Task: estimate the HSE06 + spin-orbit coupling result for electron transport in Ba$_{3}$SiO$_{5}$ (P$\bar{4}$3m, no. 215).
Answer: Seebeck coefficient at 300 K (doping 1e+18 per cm³) -383 μV/K, Seebeck coefficient at 300 K (doping 1e+19 per cm³) -194 μV/K and Seebeck coefficient at 300 K (doping 1e+20 per cm³) -58 μV/K

Task: estimate the HSE06 + spin-orbit coupling result for electron transport in CaTiSiO$_{5}$ (C2/c, no. 15).
Answer: Seebeck coefficient at 300 K (doping 1e+18 per cm³) -642 μV/K, Seebeck coefficient at 300 K (doping 1e+19 per cm³) -445 μV/K, Seebeck coefficient at 300 K (doping 1e+20 per cm³) -257 μV/K and Seebeck coefficient at 300 K (doping 1e+21 per cm³) -121 μV/K